| compound | space group | method | remark | wavenumber of the most intense Raman band calculated with HSE06 [1/cm] | HSE06-calculated scattering efficiency S of the strongest Raman band above 50 cm⁻¹ [10⁻⁹ per cm and steradian] | HSE06 Raman efficiency summed over all non-longitudinal modes above 50 cm⁻¹ [10⁻⁹ per cm and steradian] | fraction of the total integrated Raman intensity in the strongest peak (HSE06) [%] | HSE06 maximum zone-center phonon frequency without the non-analytical term correction [1/cm] |
|---|---|---|---|---|---|---|---|---|
| CsCu3O2 | P-3m1 | HSE06 | relaxed again to a volume 8% larger than its try's | 479 | 48.9 | 78.1 | 63 | 612 |